DFT results

crystal; symmetry; functional; result
Ca₂Ag₂Ga; Immm; r2SCAN; "average net Bader charge per Ca atom 1.36 e; average net Bader charge per Ag atom -0.97 e; average net Bader charge per Ga atom -0.79 e"
K₄BaGe₃O₉; C2; r2SCAN; "average net Bader charge per K atom 0.86 e; average net Bader charge per Ba atom 1.61 e; average net Bader charge per Ge atom 2.40 e; average net Bader charge per O atom -1.36 e"
Mn₃Pd₄Zn; I4/mmm; r2SCAN; "average net Bader charge per Mn atom 0.82 e; average net Bader charge per Pd atom -0.70 e; average net Bader charge per Zn atom 0.35 e"
MgPd₄Sn₃; I4/mmm; r2SCAN; "average net Bader charge per Mg atom 1.62 e; average net Bader charge per Pd atom -0.73 e; average net Bader charge per Sn atom 0.44 e"